Computed values

compound  symmetry  method  result
GaScO3  P63cm  hybrid DFT (HSE06)  cell volume (30 atoms) 325.8 Å³
AlGaSb2  P3m1  DFT (PBEsol)  conventional cell volume (4 atoms) 115.8 Å³
Cu4CoCaO6  Pmm2  DFT (PBEsol)  conventional cell volume (Z = 1) 128.9 Å³
AlRh2Mn  Fm-3m  r2SCAN+rVV10  unit cell volume 214.9 Å³; number of atoms in the cell 16
Ni5GeAs  P4/mmm  DFT (r2SCAN)  volume of the conventional unit cell 83.44 Å³; number of formula units Z 1
Hf2GaN  P63/mmc  DFT (r2SCAN)  cell volume V (8 atoms) 123.0 Å³; volume per atom 15.37 Å³
ZrTaHf6  Amm2  r2SCAN+SOC  unit cell volume (16 atoms) 349.4 Å³
CoInNbS3  P21/m  DFT (r2SCAN)  unit cell volume (Z = 2) 245.0 Å³; volume per atom 20.42 Å³
MoWO6  Pm  rev-vdW-DF2  volume of the conventional unit cell (8 atoms) 101.9 Å³; volume per atom 12.73 Å³
Re2WHfN6  Cmcm  DFT (r2SCAN)  cell volume V (Z = 4) 453.2 Å³
L12 Ni3Mn  Pm-3m  PET-OMat-S (machine-learned potential)  unit cell volume (Z = 1) 44.99 Å³
V2NbTaLi4S8  Imm2  MACE-MPA-0 (machine-learned potential)  conventional cell volume (32 atoms) 501.2 Å³
P2O5  P63/mmc  HSE06+D3  cell volume 208.9 Å³; number of formula units Z 2; volume per atom 14.92 Å³
Al3Ga2InAs6  P3m1  MS-B86bl  volume of the conventional unit cell 291.7 Å³; number of formula units Z 1; volume per atom 24.30 Å³
Al3Pr4Si5  Pmm2  DFT (r2SCAN)  unit cell volume (Z = 1) 262.3 Å³; volume per atom 21.86 Å³
L12 Ni3Fe  Pm-3m  DFT (PBEsol)  unit cell volume (4 atoms) 42.38 Å³; volume per atom 10.60 Å³
orthorhombic MgLiN  -  r2SCAN+rVV10  volume of the unit cell 123.1 Å³; number of formula units Z 4
rock-salt ScN  -  LAK  cell volume V 92.80 Å³; number of formula units Z 4
AuRb2  Fm-3m  DFT (r2SCAN)  cell volume V 570.6 Å³; number of formula units Z 4
KCsS  P42/mmc  DFT (r2SCAN)  conventional cell volume 242.7 Å³; number of atoms in the cell 6
Ba2LaTe2I3  Pbam  DFT (r2SCAN)  cell volume V (16 atoms) 670.9 Å³
PaK2Br6  P21/c  r2SCAN+rVV10  unit cell volume (18 atoms) 628.0 Å³
ZrHfN2  P4/nmm  SevenNet-0 (machine-learned potential)  unit cell volume 96.01 Å³; number of formula units Z 2
Hf3ZrO8  I-42m  SevenNet-0 (machine-learned potential)  cell volume V 273.5 Å³; number of atoms in the cell 24